DFT results

| compound | method | remark | result |
|---|---|---|---|
| I4/mmm K2HgO2(101) on P-3m1 CaMg2Bi2(10-11) | r2SCAN+rVV10 | - | work of separation 0.83 J m⁻²; shortest interatomic distance across the interface 1.97 angstrom |
| Fm-3m Al(110)/Cmcm YGe(010) stack | r2SCAN+rVV10 | - | work of separation 2.04 J m⁻²; shortest interatomic distance across the interface 2.61 angstrom; ΔΦ (Al relative to YGe) 1.69 eV |
| Fddd TiSi2(010) on I4/mcm CuAl2(110) | r2SCAN+rVV10 | - | work of separation 2.69 J m⁻²; shortest interatomic distance across the interface 2.20 angstrom; ΔΦ (TiSi2 relative to CuAl2) 0.14 eV |
| I4/mmm In(110)/Fd-3m LaRu2(111) stack, fit 4 | r2SCAN+rVV10 | - | work of separation 2.49 J m⁻²; shortest interatomic distance across the interface 2.72 angstrom; ΔΦ (In relative to LaRu2) 1.25 eV |
| Pca2_1 HfO2(100)/Pmc2_1 ScAlN2(010) [wurtzite (10-10)] stack | r2SCAN+rVV10 | - | work of separation 2.10 J m⁻²; shortest interatomic distance across the interface 2.06 angstrom; potential step due to the interface dipole 1.90 eV |
| Pm-3m YMg(110)/Fd-3m YPt2(110) stack | r2SCAN+rVV10 | - | work of separation 3.23 J m⁻²; shortest interatomic distance across the interface 2.57 angstrom; ΔΦ (YMg relative to YPt2) -0.669 eV |
| P-3m1 Ta2C(0001)/I4/m Ba2CaWO6(101) stack | r2SCAN+rVV10 | this method failed a lab check: work of separation | work of separation 1.24 J m⁻² |
| I4/mmm In(001) on I4/mmm WSi2(001) | r2SCAN+rVV10 | - | work of separation 1.83 J m⁻²; shortest interatomic distance across the interface 2.91 angstrom; ΔΦ (In relative to WSi2) -0.642 eV |
| R-3m SmSI(0001)/P2_1 Te2O5(100) stack | r2SCAN+rVV10 | - | work of separation 0.381 J m⁻²; shortest interatomic distance across the interface 2.29 angstrom; potential step due to the interface dipole -1.10 eV |
| P6_3mc AlN(10-10)/P-3m1 CaZn2As2(10-11) stack | r2SCAN+rVV10 | - | work of separation 1.09 J m⁻²; shortest interatomic distance across the interface 2.01 angstrom; potential step due to the interface dipole 0.0951 eV |
| P6_3/mmc La(0001)/P6_3/m Si3N4(0001) stack | r2SCAN+rVV10 | this method failed a lab check: work of separation | work of separation 3.81 J m⁻² |
| Fm-3m Ir(100)/Fm-3m SnF3(100) stack | r2SCAN+rVV10 | this method failed a lab check: work of separation | work of separation 0.550 J m⁻² |
| Fm-3m Rh(100)/Fm-3m LaN(100) stack | r2SCAN+rVV10 | this method failed a lab check: work of separation | work of separation 2.47 J m⁻² |
| Fm-3m Co2FeAl(111) on P-3m1 La2O3(0001) | r2SCAN+rVV10 | this method failed a lab check: work of separation | work of separation 2.24 J m⁻² |
| Pmc2_1 AlInN2(100) [wurtzite (11-20)]/P-4m2 AlInAs2(112) [zincblende (110)] stack | r2SCAN+rVV10 | - | work of separation 1.40 J m⁻²; shortest interatomic distance across the interface 1.86 angstrom; potential step due to the interface dipole -0.50 eV |
| P6_3/mmc Ti2GaC(0001)/Pca2_1 ZrO2(100) stack | r2SCAN+rVV10 | this method failed a lab check: work of separation | work of separation 3.44 J m⁻² |
| Fm-3m CaS(100)/R-3c Ba3W2O9(01-12) stack | r2SCAN+rVV10 | - | work of separation 0.576 J m⁻²; shortest interatomic distance across the interface 2.28 angstrom; potential step due to the interface dipole 0.277 eV |
| Fm-3m LiH(100)/P6_3mc CdS(10-10) stack | r2SCAN+rVV10 | - | work of separation 0.447 J m⁻²; shortest interatomic distance across the interface 1.92 angstrom; potential step due to the interface dipole -1.27 eV |
| Pnma CaZrO3(010)/Amm2 KNbO3(100) stack, fit 3 | r2SCAN+rVV10 | - | work of separation 1.00 J m⁻²; shortest interatomic distance across the interface 2.20 angstrom; potential step due to the interface dipole 1.87 eV |
| I4/mmm MoSi2(001)/Pm-3m Pd3Sn(100) stack | r2SCAN+rVV10 | - | work of separation 4.31 J m⁻²; shortest interatomic distance across the interface 2.25 angstrom; ΔΦ (MoSi2 relative to Pd3Sn) -0.37 eV |
| Pnma Ca2Ge(011)/Fm-3m BaF2(110) stack | r2SCAN+rVV10 | - | work of separation 1.05 J m⁻²; shortest interatomic distance across the interface 2.25 angstrom; potential step due to the interface dipole 1.83 eV |
| Pnma Sr2Si(001) on P63mc ZnO(11-20), fit 2 | r2SCAN+rVV10 | - | work of separation 1.39 J m⁻²; shortest interatomic distance across the interface 2.40 angstrom; potential step due to the interface dipole -1.81 eV |
| Im-3m Na(100) on Pm-3m MgAu(100) | r2SCAN+rVV10 | - | work of separation 1.61 J m⁻²; shortest interatomic distance across the interface 2.95 angstrom; ΔΦ (Na relative to MgAu) -2.19 eV |
| P6_3/mmc Zr2N2S(0001)/R-3m Sb2Te3(0001) stack | r2SCAN+rVV10 | - | work of separation 0.360 J m⁻²; shortest interatomic distance across the interface 3.10 angstrom; potential step due to the interface dipole 0.214 eV |